With PBEsol, we obtain for W2Fe3Si (P63/mmc) a lowest optical phonon at the zone centre (negative if imaginary) of 94.77 cm⁻¹.
Calculations on Li2 Mg1 Si1 Te4 (I-42m, No. 121) (+2% uniaxial strain along [100]) with r²SCAN yield a lowest optical phonon at the zone centre (negative if imaginary) of 51.31 cm⁻¹, a mean electronic relative permittivity of 5.629 and a long-wavelength refractive index (mean over directions) of 2.373.
With rVV10, we obtain for TiZrSe$_{2}$Te$_{2}$ (No. 156) a lowest optical phonon at the zone centre (negative if imaginary) of 23.95 cm⁻¹.
Calculations on GaNaS$_{2}$ (No. 164) with WC yield a lowest optical phonon at the zone centre (negative if imaginary) of 128.4 cm⁻¹.
Calculations on SnZn$_{2}$SiP$_{4}$ (No. 82) with PET-OMat-S (machine-learned potential) yield a lowest optical phonon at the zone centre (negative if imaginary) of 94.99 cm⁻¹.
With N12, we obtain for pyrite-type tin(IV) oxide (-0.5% uniaxial strain along [111]) a lowest optical phonon at the zone centre (negative if imaginary) of 90.15 cm⁻¹.
Calculations on Ag$_{4}$S$_{3}$O$_{3}$ (No. 1) (at 2.5 GPa) with PBEsol yield a lowest optical phonon at the zone centre (negative if imaginary) of 70.01 cm⁻¹.
Calculations on Zn4SeS3Cl4 (P1) with PBEsol yield a lowest optical phonon at the zone centre (negative if imaginary) of 43.31 cm⁻¹, a mean electronic relative permittivity of 4.705 and a long-wavelength refractive index (mean over directions) of 2.169.